| Formula | Symmetry | Theory | Result |
|---|---|---|---|
| ScNiSi3 | Cmmm, no. 65 | r²SCAN | solar absorption efficiency of a flat surface 46 %; negative of the ratio of the real to the imaginary part of the permittivity at 633 nm 0.00; 633 nm reflectivity 52 %; T_vis (daylight, 10 nm thick film) 21 %; polarization-dependent reflectance difference (633 nm) 5 points; mean imaginary relative permittivity ε″ due to interband transitions in the 800–2500 nm range 22.2 |
| BaMgIn3 | I-4m2, no. 119 | r²SCAN | solar absorption efficiency of a flat surface 43 %; negative of the ratio of the real to the imaginary part of the permittivity at 250 nm 1.39; 250 nm reflectivity 65 %; T_vis (daylight, 10 nm thick film) 20 %; polarization-dependent reflectance difference (250 nm) 16 points; plasma frequency anisotropy ωp,mid/ωp,max along the principal axes 1 |
| AuZn4Ga4 | I4/mmm, no. 139 | r²SCAN | solar absorption efficiency of a flat surface 11 %; negative of the ratio of the real to the imaginary part of the permittivity at 633 nm 1.89; 633 nm reflectivity 87 %; T_vis (daylight, 10 nm thick film) 12 %; polarization-dependent reflectance difference (633 nm) 5 points; mean imaginary relative permittivity ε″ due to interband transitions in the 800–2500 nm range 77.0 |
| GeAsTe | P3m1, no. 156 | r²SCAN | solar absorption efficiency of a flat surface 13 %; negative of the ratio of the real to the imaginary part of the permittivity at 300 nm 2.52; 300 nm reflectivity 78 %; T_vis (daylight, 10 nm thick film) 14 %; polarization-dependent reflectance difference (300 nm) 3 points |
| BaSn3 | P63/mmc | r2SCAN+rVV10 | solar absorption efficiency of a flat surface 39 %; negative of the ratio of the real to the imaginary part of the permittivity at 633 nm 0.00; 633 nm reflectivity 62 %; T_vis (daylight, 10 nm thick film) 22 %; polarization-dependent reflectance difference (633 nm) 27 points; plasma frequency anisotropy ωp,mid/ωp,max along the principal axes 0.33 |
| CaCu5-type SrCu5 | - | r²SCAN | solar absorption efficiency of a flat surface 29 %; negative of the ratio of the real to the imaginary part of the permittivity at 555 nm 0.81; 555 nm reflectivity 62 %; T_vis (daylight, 10 nm thick film) 39 %; polarization-dependent reflectance difference (555 nm) 19 points; plasma frequency anisotropy ωp,mid/ωp,max along the principal axes 0.65 |
| KTh2Se6 | Immm, no. 71 | r2SCAN+rVV10 | solar absorption efficiency of a flat surface 63 %; negative of the ratio of the real to the imaginary part of the permittivity at 633 nm 0.00; 633 nm reflectivity 34 % |
| Ti2Al7C | R-3m, no. 166 | r²SCAN | solar absorption efficiency of a flat surface 18 %; negative of the ratio of the real to the imaginary part of the permittivity at 633 nm 1.14; 633 nm reflectivity 82 %; T_vis (daylight, 10 nm thick film) 10 %; polarization-dependent reflectance difference (633 nm) 15 points |
| Ba3Pt2Zn2As4 | P-3m1 | r2SCAN+rVV10 | solar absorption efficiency of a flat surface 60 % |
| LuNiSn4 | Cmcm | r²SCAN | solar absorption efficiency of a flat surface 36 %; negative of the ratio of the real to the imaginary part of the permittivity at 633 nm 0.19; 633 nm reflectivity 63 %; T_vis (daylight, 10 nm thick film) 16 %; polarization-dependent reflectance difference (633 nm) 4 points; mean imaginary relative permittivity ε″ due to interband transitions in the 800–2500 nm range 45.0 |
| YBiTe6 | Amm2, no. 38 | r2SCAN+rVV10 | solar absorption efficiency of a flat surface 39 %; negative of the ratio of the real to the imaginary part of the permittivity at 1550 nm 2.09; 1550 nm reflectivity 73 %; polarization-dependent reflectance difference (1550 nm) 58 points |
| LiGe2 | Cmcm | r²SCAN | solar absorption efficiency of a flat surface 30 %; negative of the ratio of the real to the imaginary part of the permittivity at 300 nm 0.98; 300 nm reflectivity 68 %; T_vis (daylight, 10 nm thick film) 12 %; polarization-dependent reflectance difference (300 nm) 5 points; plasma frequency anisotropy ωp,mid/ωp,max along the principal axes 0.72 |
| Sc4AsS3 | I4/mmm, no. 139 | r²SCAN | solar absorption efficiency of a flat surface 43 %; T_vis (daylight, 200 nm thick film) 3 % |
| Li2RhAs | F-43m, no. 216 | r²SCAN | solar absorption efficiency of a flat surface 33 %; negative of the ratio of the real to the imaginary part of the permittivity at 633 nm 0.30; 633 nm reflectivity 46 %; T_vis (daylight, 10 nm thick film) 41 %; polarization-dependent reflectance difference (633 nm) 0 points; plasma frequency anisotropy ωp,mid/ωp,max along the principal axes 1 |
| Ta2WRu | Fm-3m, no. 225 | r²SCAN | solar absorption efficiency of a flat surface 38 %; negative of the ratio of the real to the imaginary part of the permittivity at 633 nm 0.00; 633 nm reflectivity 66 %; T_vis (daylight, 10 nm thick film) 10 %; polarization-dependent reflectance difference (633 nm) 0 points; mean imaginary relative permittivity ε″ due to interband transitions in the 800–2500 nm range 40.2 |
| ThPd2Si2 | I4/mmm | r²SCAN | solar absorption efficiency of a flat surface 46 %; negative of the ratio of the real to the imaginary part of the permittivity at 633 nm 0.00; 633 nm reflectivity 49 %; T_vis (daylight, 10 nm thick film) 27 % |